Simulation summary

Formula & Space group & Functional & Remark & Result \\
\hline
MnRh & Pm-3m & DFT (LDA) & - & unit cell volume (2 atoms) 25.92 Å³ \\
MgAuIn & F-43m, cubic & DFT-r2SCAN & - & unit cell volume 268.2 Å³; number of formula units Z 4 \\
KCrP2S7 & C2, monoclinic & DFT-PBE & - & unit cell volume (22 atoms) 553.3 Å³ \\
Al2Si2O7 & C2/m, monoclinic & rigid-ion Morse (force field) & doubtful: it relaxed to a cell whose proportions differ from the given one's by over 8% & unit cell volume (Z = 2) 219.1 Å³ \\
EuBi11O11(SO3)6F & P1, triclinic & HSEsol & - & unit cell volume (Z = 1) 672.0 Å³ \\
Zn3Te & P4/mmm, tetragonal & r2SCAN+rVV10 & - & unit cell volume (4 atoms) 82.48 Å³ \\
AsSb3Se4Te2 & Pm & HSE06+D3(BJ) & - & unit cell volume 261.1 Å³; number of formula units Z 1 \\
Nb2WB2 & P4/mbm, tetragonal & DFT-PBEsol & - & unit cell volume 120.6 Å³; number of formula units Z 2 \\
wurtzite mercury telluride & - & Stillinger-Weber (force field) & - & unit cell volume (4 atoms) 134.8 Å³ \\
Sc2GaAlO6 & R3, rhombohedral & SevenNet-0 (machine-learned potential) & - & unit cell volume (hexagonal axes) 316.2 Å³; number of formula units Z 3; volume per atom 10.54 Å³ \\
MnGa2SiO6 & P-6m2, hexagonal & PET-OMat-S (machine-learned potential) & - & unit cell volume 110.6 Å³; number of formula units Z 1 \\
silver metavanadate (AgVO3) & I-4m2, tetragonal & DFT-PBE & - & unit cell volume (40 atoms) 840.4 Å³; volume per atom 21.01 Å³ \\
CsAgMnO3 & P2_1/m, monoclinic & DFT-HSE06 & - & unit cell volume 208.1 Å³; number of atoms in the cell 12 \\
HgHf4N3 & P6_3/mmc, hexagonal & DFT-r2SCAN & - & unit cell volume 224.5 Å³; number of atoms in the cell 16; volume per atom 14.03 Å³ \\
Ta5Hg & P4/mmm, tetragonal & rev-vdW-DF2 & - & unit cell volume 111.6 Å³; number of formula units Z 1; volume per atom 18.60 Å³ \\
niobium(V) oxide (Nb2O5) & Pmmn, orthorhombic & LAK & - & unit cell volume (Z = 2) 206.0 Å³ \\
K2PdS2 & Immm & DFT-PBEsol & - & unit cell volume (10 atoms) 235.6 Å³ \\
Y2Sc2AlN5 & R3m, rhombohedral & BEEF-vdW & - & unit cell volume (hexagonal axes) 366.7 Å³; number of atoms in the cell 30 \\
BAlN2 & Pmn21 & DFT-PBEsol & - & unit cell volume 64.07 Å³; number of atoms in the cell 8; volume per atom 8.009 Å³ \\
titanium orthosilicate (TiSiO4) & P2_1, monoclinic & rigid-ion Morse (force field) & - & unit cell volume 240.2 Å³; number of formula units Z 2 \\
cubic nitrogen dioxide & Im-3, cubic & r2SCAN+D3(BJ) & doubtful & unit cell volume 455.8 Å³; number of formula units Z 12 \\
MnFe & Pm-3m, cubic & DFT-PBEsol & - & unit cell volume (2 atoms) 21.30 Å³; volume per atom 10.65 Å³ \\
ordered HgS0.5Te0.5 & R3m, rhombohedral & AM05 & - & unit cell volume (hexagonal axes, 12 atoms) 365.5 Å³ \\
LiGaAl & P6_3/mmc, hexagonal & DFT-PBEsol & - & unit cell volume (Z = 2) 99.77 Å³; volume per atom 16.63 Å³ \\